Computed values

Calculations on Cs1 Fr1 Se2 [Imm2, no. 44] with the RPA on the volume (on PBEsol's orbitals) yield a volume by the RPA of 48.88 Å³ per atom.